DFT results

beta-Sn in I41/amd was studied in r2SCAN, where its product of resistivity and electron mean free path in the ab plane equals 8.233 10⁻¹⁶ Ω m² and its ρλ along the c-axis equals 9.486 10⁻¹⁶ Ω m².